| Compound | Symmetry | Method | Result |
|---|---|---|---|
| SrMgAg2In2 | P-3m1 | PBEsol | cell volume 144.4 Å³; number of atoms in the cell 6; volume per atom 24.06 Å³ |
| Ba2AgTl4Al3 | P-4m2 | PET-OMat-S (machine-learned potential) | conventional cell volume 285.7 Å³; number of formula units Z 1 |
| ordered In0.5Ga0.25Al0.25As | Pmm2 | GFN1-xTB (tight binding) | volume of the unit cell (8 atoms) 196.1 Å³ |
| Mg2Zn3O5 | R3m | MACE-MPA-0 (machine-learned potential) | volume of the unit cell (hexagonal axes) 370.3 Å³; number of formula units Z 3 |